DFT results

| Crystal | Space group | Functional | Remark | Result |
|---|---|---|---|---|
| CoAg3 | Pm-3m, no. 221 | r2SCAN+rVV10 | doubtful | average Fermi velocity 7.996 10⁵ m/s; spin polarization around the Fermi energy -17.42 % |
| γ-ZrH | P42/mmc, no. 131 | PBEsol | doubtful | average Fermi velocity 3.166 10⁵ m/s |
| Ba2SiGe | Amm2 | PBEsol | doubtful | average Fermi velocity 2.850 10⁵ m/s |
| Cd2PtAg | P4/mmm, no. 123 | SCAN+rVV10 | doubtful | average Fermi velocity 11.10 10⁵ m/s |